Computed values

Within HSE06, the (100) surface of MgCdZnS3 [Imm2] (7.9 Å film) is found to have a surface energy per unit area of 0.5 J/m².
LaZn2Al [Amm2] was studied in r2SCAN, where its reflectance dip wavelength equals 740 nm and its R at the reflectance dip equals 59 %.